Cr2TiO5 [C2/c] / a learned potential, harmonic, at constant volume, without any electrons' part, on a structure that the potential relaxed and DFT didn't / harmonic heat capacity at 298 K by a learned potential: 142.4 J/(mol K)
(100) IrRuLaB2 surface [No. 119], 3.9 Å thick / PBEsol+DMFT / electronic heat capacity coefficient γ: 11.930 mJ/(mol K²)
NbCa2O4 [No. 139], lattice parameters set to Sr2NbO4 values / PBEsol+DMFT / electronic heat capacity coefficient γ: 15.358 mJ/(mol K²)
GaMgYS4 [No. 74] / r2SCAN meta-GGA / vibrational entropy (50 K): 15.4 J/(mol K) / vibrational entropy (100 K): 56.7 J/(mol K) / vibrational entropy (200 K): 137.9 J/(mol K) / vibrational entropy (298 K): 198.1 J/(mol K) / vibrational entropy (600 K): 314.3 J/(mol K) / vibrational entropy (1000 K): 401.8 J/(mol K)
BiSr4PO [No. 107] / r²SCAN+rVV10 / vibrational entropy (50 K): 45.5 J/(mol K) / vibrational entropy (100 K): 114.1 J/(mol K) / vibrational entropy (200 K): 211.4 J/(mol K) / vibrational entropy (298 K): 275.8 J/(mol K) / vibrational entropy (600 K): 394.1 J/(mol K) / vibrational entropy (1000 K): 482.3 J/(mol K)
TiIrGa [P63/mmc] / PBEsol+DMFT / electronic heat capacity coefficient γ: 5.199 mJ/(mol K²)
YZrMn4Ge4 [P4/mmm] / r2SCAN meta-GGA / energy above hull: 58 meV/atom / cohesive energy: 4.31 eV/atom / states at Fermi level: 0.49 per eV per atom / unenhanced Sommerfeld coefficient: 11.5 mJ/(mol K²) / density: 6.66 g/cm³
Ni2La5Si [No. 140] / r2SCAN meta-GGA / energy above hull: 38 meV/atom / cohesive energy: 4.56 eV/atom / states at Fermi level: 0.73 per eV per atom / unenhanced Sommerfeld coefficient: 13.68 mJ/(mol K²) / density: 6.60 g/cm³
MoAs [No. 187] / r2SCAN meta-GGA / mean linear thermal expansion coefficient at 300 K: 6.327 10⁻⁶/K / mean Grüneisen parameter at 300 K: 1.540 / heat capacity at constant pressure at 300 K: 46.56 J/(mol K) / entropy at 298.15 K: 54.16 J/(mol K)
PtCoFeV [No. 47] / r2SCAN meta-GGA / energy above hull: 130 meV/atom / cohesive energy: 5.25 eV/atom / states at Fermi level: 0.53 per eV per atom / unenhanced Sommerfeld coefficient: 4.96 mJ/(mol K²) / density: 11.67 g/cm³ / formation energy with spin-orbit coupling: -0.316 eV/atom
BaAg2SnSe2S2 [C2] / r²SCAN+rVV10 / isochoric heat capacity (50 K): 92.8 J/(mol K) / isochoric heat capacity (100 K): 144.8 J/(mol K) / isochoric heat capacity (200 K): 180.0 J/(mol K) / isochoric heat capacity (298 K): 189.6 J/(mol K) / isochoric heat capacity (600 K): 196.8 J/(mol K) / isochoric heat capacity (1000 K): 198.4 J/(mol K)
Ni5CaGe2 [No. 71] / r2SCAN meta-GGA / energy above hull: 58 meV/atom / cohesive energy: 4.45 eV/atom / states at Fermi level: 0.53 per eV per atom / unenhanced Sommerfeld coefficient: 10.00 mJ/(mol K²) / density: 7.16 g/cm³
Ni9Ti2Sc [No. 123] / r2SCAN meta-GGA / energy above hull: 8 meV/atom / cohesive energy: 5.04 eV/atom / states at Fermi level: 0.44 per eV per atom / unenhanced Sommerfeld coefficient: 12.4 mJ/(mol K²) / density: 7.92 g/cm³
Cu5Pd6Nb [No. 65] / r2SCAN meta-GGA / energy above hull: 9 meV/atom / cohesive energy: 4.43 eV/atom / states at Fermi level: 0.33 per eV per atom / unenhanced Sommerfeld coefficient: 9.5 mJ/(mol K²) / density: 10.57 g/cm³
PdK6F12 [No. 148] / r2SCAN meta-GGA / energy above hull: 66 meV/atom / cohesive energy: 3.34 eV/atom / states at Fermi level: 0.65 per eV per atom / unenhanced Sommerfeld coefficient: 29.3 mJ/(mol K²) / density: 2.64 g/cm³
Zn2Au4Zr3 [No. 12] / r2SCAN meta-GGA / energy above hull: 0.0 meV/atom / cohesive energy: 4.32 eV/atom / states at Fermi level: 0.33 per eV per atom / unenhanced Sommerfeld coefficient: 7.11 mJ/(mol K²) / density: 12.35 g/cm³ / formation energy with spin-orbit coupling: -0.607 eV/atom